DFT results

At the DFT-r2SCAN level, MnNi2PdPt (P21/m) shows a field gradient Vzz (Mn) of 2.27 ×10²¹ V/m², a field gradient's asymmetry (Mn) of 0.34, a quadrupole coupling size (Mn) of 18.1 MHz, a highest NQR line (Mn) of 5.31 MHz and a field gradient Vzz (Pd) of 0.44 ×10²¹ V/m². According to r²SCAN+SOC, Ca2PdPtH8 (C2/m) has a volume of 10.8 Å³/atom. At the DFT-r2SCAN level, NaLiOsCl6 (P-31c) shows a hole mass (in the ab plane) of 12 m_e and a hole mass (along c) of 11 m_e. According to DFT-r2SCAN, Cs2KCmF6 (P-1) has an other spins edge below the valence band top of 2.72 eV and an other spins edge above the conduction band bottom of 0.07 eV.